compound & space group & case & method & theoretical E$_{gap}$ [eV] & measured \\
\hline
PuIClF & No. 160 & - & HSE06 hybrid DFT & 2.7 & - \\
Ba$_2$Te$_3$O$_{10}$ & No. 12 & - & HSE06 hybrid DFT & 1.4 & - \\
zinc-blende BeS & F-43m & on the r2SCAN structure & HISS & 4.6 & band gap = 5.5 eV \\
hulsite (Fe$_3$O$_5$B) & - & - & HSE06 hybrid DFT & 1.0 & - \\